compound	symmetry	method	result
MgSnBi2	I-42d	LDA	unit cell volume 575.5 Å³; number of formula units Z 4; volume per atom 35.97 Å³
AlB2	P6/mmm	rSCAN	volume of the unit cell 25.12 Å³; number of formula units Z 1
Hf3CN2	Immm	PBEsol	unit-cell volume 140.3 Å³; number of formula units Z 2
Li3AgBr4	Pmn21	r2SCAN+rVV10	cell volume 409.6 Å³; number of atoms in the cell 16; volume per atom 25.60 Å³
ZnMoN2	P63mc	r2SCAN	unit cell volume (8 atoms) 83.60 Å³
B3Al3N5P	P3m1	PET-MAD-S 1.6 (machine-learned potential)	cell volume (Z = 1) 112.3 Å³
CaPt2AuB	P4/nmm	r2SCAN	cell volume (10 atoms) 162.6 Å³
WRe4OsC3	Cmc21	r2SCAN	unit cell volume (36 atoms) 417.2 Å³; volume per atom 11.59 Å³
Nb2IrCu	P4/mmm	MS2	unit-cell volume (Z = 1) 60.83 Å³
V2RuB2	Cmmm	r2SCAN	conventional cell volume (Z = 2) 99.20 Å³
Pd4Cu5Ge	P4/m	r2SCAN	cell volume V (10 atoms) 131.5 Å³; volume per atom 13.15 Å³
ScGaNb2O8	C222	PET-OMat-S (machine-learned potential)	volume of the conventional unit cell (24 atoms) 318.8 Å³
Cu2SnS3	Cc	PBE+D3	cell volume 473.8 Å³; number of formula units Z 4
L12 YPd3	Pm-3m	SCAN	unit cell volume (Z = 1) 68.06 Å³
ErGdNiSb2	P63mc	PBE+U	volume of the unit cell (Z = 2) 243.4 Å³
Pt3AgCu4	Pmm2	PBEsol	unit-cell volume (Z = 1) 108.2 Å³
HoAgGa	C2/m	r2SCAN	unit cell volume (12 atoms) 247.0 Å³; volume per atom 20.58 Å³
HfPt2Al	Fm-3m	r2SCAN	unit cell volume (16 atoms) 264.6 Å³
La4Ag3Au	P4/mmm	r2SCAN	unit cell volume (8 atoms) 220.6 Å³
LaSc	Pmma	r2SCAN	unit cell volume 123.9 Å³; number of atoms in the cell 4
Rb2KMg3H9	R-3m	r2SCAN	unit cell volume (hexagonal axes) 664.2 Å³; number of formula units Z 3
WV2C2Si	P63/mmc	PET-OMat-S (machine-learned potential)	volume of the unit cell (12 atoms) 134.5 Å³; volume per atom 11.21 Å³
RbKCu2F6	P4/nbm	r2SCAN	unit cell volume 274.2 Å³; number of formula units Z 2
Hf4CuAlN2	P-6m2	r2SCAN	unit cell volume (8 atoms) 122.2 Å³